[r2SCAN] Cu2Si2O5 (space group P-1): unit-cell volume = 266.6 Å³, number of atoms in the cell = 18
[r2SCAN] FeNa2IO6 (space group P2_1/c): unit-cell volume (20 atoms) = 218.2 Å³, volume per atom = 10.91 Å³
[PBEsol] orthorhombic platinum silicide (space group Pnma): volume of the unit cell (Z = 4) = 119.1 Å³
[r2SCAN] SnPtZr (space group P-62c): volume of the conventional unit cell = 353.3 Å³, number of formula units Z = 6
[LDA] CdMgPt2Al (space group I-4m2): volume of the conventional unit cell = 173.4 Å³, number of formula units Z = 2
[MACE-MPA-0 (machine-learned potential)] GaNi2Ca2C (space group Immm): cell volume V = 219.3 Å³, number of formula units Z = 2, volume per atom = 18.28 Å³
[r2SCAN] GaLa2Se (space group Cmcm): unit cell volume (16 atoms) = 458.9 Å³
[LDA] ordered Cd0.5Hg0.5Se (space group P-4m2): volume of the conventional unit cell = 113.2 Å³, number of atoms in the cell = 4